Computed values

DFT (PBEsol) predicts that Pb2Cd2SnSe5 in P-1, no. 2 (P-1 site ordering, fraction of unlike pairs = 60%) has an energy relative to the C2/m order of 0.270 meV/atom.